Computed values

When NaCl-type YSe is calculated with GGA-PBEsol, the cell volume is 183.5 Å³ and the number of formula units Z is 4.
We ran EAM (force field) on PdPtCo2 (P4/mmm, #123) and found that its unit-cell volume (Z = 1) is 51.98 Å³.
When ScAl3N4 (P-43m) is calculated with GGA-PBEsol, the volume of the unit cell is 91.57 Å³ and the number of formula units Z is 1.
When Bi3SbS6 (P2_1/m, #11) is calculated with r²SCAN, the unit cell volume is 518.8 Å³, the number of formula units Z is 2 and the volume per atom is 25.94 Å³.
We ran r²SCAN on Cu2BeSiTe4 (I-42m) and found that its unit cell volume (Z = 2) is 401.8 Å³.
We ran MACE-MPA-0 (machine-learned potential) on AlGa2SbN2As2 (P3m1, #156) and found that its unit cell volume is 142.6 Å³, its number of formula units Z is 1 and its volume per atom is 17.82 Å³.
We ran r²SCAN on BiCdSrH (P3m1, #156) and found that its volume of the unit cell (Z = 1) is 100.9 Å³ and its volume per atom is 25.23 Å³.
When TlSc3B (Pm-3m, #221) is calculated with r²SCAN, the unit-cell volume is 102.1 Å³ and the number of atoms in the cell is 5.
We ran r²SCAN on NbCsTe2 (P6_3/mmc, #194) and found that its cell volume (Z = 2) is 249.4 Å³.
When WNb2Mo3 (Amm2) is calculated with r²SCAN+SOC, the volume of the unit cell (12 atoms) is 196.6 Å³.
When type-VIII clathrate Si is calculated with optB86b-vdW, the unit cell volume is 1024 Å³, the number of atoms in the cell is 46 and the volume per atom is 22.26 Å³.
When C3H5AuClN (P21/m) is calculated with MACE-MPA-0+D3(BJ) (machine-learned potential), the unit cell volume is 288.7 Å³ and the number of formula units Z is 2.
We ran HSE on Ag4SnSb (P4/mmm) and found that its cell volume is 123.3 Å³ and its number of atoms in the cell is 6.
When GeBiSbTe4 (R3m, #160) is calculated with rev-vdW-DF2, the unit-cell volume (hexagonal axes, 21 atoms) is 668.7 Å³.
When C2H4N2S2 (P2_1/c, #14) is calculated with r²SCAN+D3(BJ), the volume of the unit cell (Z = 2) is 242.8 Å³ and the volume per atom is 12.14 Å³.
We ran SOGGA11 on InB3AsPSb2 (P1, #1) and found that its volume of the conventional unit cell is 147.0 Å³, its number of atoms in the cell is 8 and its volume per atom is 18.38 Å³.
We ran r²SCAN+rVV10 on ordered Cd0.5Zn0.5Se0.5S0.5 (R3m, #160) and found that its unit cell volume (hexagonal axes, 12 atoms) is 284.3 Å³ and its volume per atom is 23.69 Å³.
We ran GGA-PBE on LiSbF4 (R-3m, #166) and found that its unit cell volume (hexagonal axes) is 243.2 Å³ and its number of formula units Z is 3.
We ran r²SCAN on ordered Mg0.5Zn0.5SiO3 (C2/c, #15) and found that its volume of the conventional unit cell is 409.2 Å³ and its number of atoms in the cell is 40.
We ran r²SCAN+U+rVV10 on Ni3Ag4O8 (C2/m, #12) and found that its unit cell volume is 342.6 Å³ and its number of formula units Z is 2.
When IrSc4Mg3 (P4/mmm, #123) is calculated with BEEF-vdW, the volume of the unit cell is 173.6 Å³, the number of atoms in the cell is 8 and the volume per atom is 21.70 Å³.
We ran rigid-ion Morse (force field) on Sn3SiO8 (P2/m) and found that its unit cell volume is 132.3 Å³, its number of formula units Z is 1 and its volume per atom is 11.02 Å³.
When Zn3Mo4Zr2C3 (C2/c, #15) is calculated with r²SCAN, the unit cell volume (48 atoms) is 669.6 Å³.
We ran r²SCAN+U on Bi12CrO20 (I23) and found that its cell volume V (66 atoms) is 1060 Å³.
We ran rev-vdW-DF2 on In2Se3S2 (Cm, #8) and found that its conventional cell volume (Z = 2) is 360.4 Å³ and its volume per atom is 25.74 Å³.
We ran AM05 on La2SSe2 (C2/m, #12) and found that its unit cell volume is 663.6 Å³ and its number of atoms in the cell is 20.
We ran GGA-PBEsol on InAs (Pa-3, #205) and found that its conventional cell volume is 409.8 Å³, its number of atoms in the cell is 16 and its volume per atom is 25.61 Å³.
When HfO7N2 (P2_1/m, #11) is calculated with r²SCAN+rVV10, the conventional cell volume is 258.0 Å³ and the number of formula units Z is 2.
We ran GGA-PBE on Nd3Te4 (I-43d, #220) and found that its conventional cell volume is 869.1 Å³ and its number of atoms in the cell is 28.
When Pd6ZrSb (P4/mmm, #123) is calculated with r²SCAN, the cell volume is 129.0 Å³ and the number of atoms in the cell is 8.
We ran r²SCAN on SnPr2Sb4 (Immm, #71) and found that its unit cell volume (Z = 2) is 436.9 Å³.
When Ga2AsTe (P63/mmc) is calculated with r²SCAN, the unit cell volume (8 atoms) is 174.7 Å³.